| Crystal | Symmetry | Functional | Result | measured |
|---|---|---|---|---|
| La2Mg16Ag | R3m | r2SCAN | shear modulus 27.5 GPa; Young's modulus 67.4 GPa; Poisson ratio 0.23; density 2.79 g/cm³; hydrostatic bulk modulus 41.2 GPa; universal anisotropy index 0.12 | - |
| TiNbCu | P4/nmm | r2SCAN | shear modulus 54 GPa; Young's modulus 145 GPa | - |
| Bi1 C1 Hf3 | Cmcm, orthorhombic | r2SCAN | shear modulus 54 GPa; Young's modulus 142 GPa | - |
| Cr2 Mg3 S6 | P-31c, trigonal | r2SCAN | shear modulus 49.5 GPa; Young's modulus 123 GPa | - |
| Nb2 Ni1 O10 S2 | P-1, triclinic | r²SCAN+U | shear modulus 42 GPa; Young's modulus 105 GPa | - |
| V3MnIr4 | Cmmm | r2SCAN | shear modulus 125 GPa; Young's modulus 323 GPa; Poisson ratio 0.29; density 14.8 g/cm³; hydrostatic bulk modulus 255 GPa; universal anisotropy index 0.81 | - |
| Pt1 S4 Sn1 | C2/m, monoclinic | r²SCAN+rVV10 | shear modulus 29.4 GPa; Young's modulus 72.5 GPa; Poisson ratio 0.23; density 5.84 g/cm³; hydrostatic bulk modulus 32.9 GPa; universal anisotropy index 4.5 | - |
| Ca2 Ir3 Mn1 | R-3m, rhombohedral | r2SCAN | shear modulus 53.3 GPa; Young's modulus 141 GPa; Poisson ratio 0.33; density 11 g/cm³; hydrostatic bulk modulus 136 GPa; universal anisotropy index 0.30 | - |
| FeCoAs4 | P2/m | r2SCAN | shear modulus 109 GPa; Young's modulus 258 GPa; Poisson ratio 0.18; density 7.49 g/cm³; hydrostatic bulk modulus 131 GPa; universal anisotropy index 0.66 | - |
| indium(III) telluride (In2Te3) | C2/m, monoclinic | r²SCAN+rVV10 | shear modulus 5.2 GPa; Young's modulus 14.4 GPa; Poisson ratio 0.38; density 5.70 g/cm³; hydrostatic bulk modulus 17.5 GPa; universal anisotropy index 15 | In2Te3 (F-43m): density = 5.8 g/cm³ |
| Ca2 Ge3 Ir4 Nb1 | P-4m2, tetragonal | r2SCAN | shear modulus 51.7 GPa; Young's modulus 139 GPa; Poisson ratio 0.34; density 10.5 g/cm³; hydrostatic bulk modulus 146 GPa; universal anisotropy index 0.60 | - |
| ScCoPtGa | F-43m | r2SCAN | shear modulus 63.4 GPa; Young's modulus 167 GPa; Poisson ratio 0.32; density 10.3 g/cm³; hydrostatic bulk modulus 150 GPa; universal anisotropy index 0.67 | - |
| Bi1 In2 Mg2 | P-1, triclinic | r²SCAN+rVV10 | shear modulus 8.5 GPa; Young's modulus 24.1 GPa; Poisson ratio 0.41; density 6.50 g/cm³; hydrostatic bulk modulus 44.2 GPa; universal anisotropy index 4.8 | - |
| Hg2 Ni1 O6 Te1 | R-3, rhombohedral | r²SCAN+U | shear modulus 64 GPa; Young's modulus 168 GPa | - |
| Mo1 Pt8 | I4/mmm, tetragonal | r2SCAN | shear modulus 85.4 GPa; Young's modulus 232 GPa; Poisson ratio 0.36; density 20 g/cm³; hydrostatic bulk modulus 276 GPa; universal anisotropy index 0.27 | - |
| Ba2TaO4 | I4/mmm | r2SCAN | shear modulus 57 GPa; Young's modulus 149 GPa | - |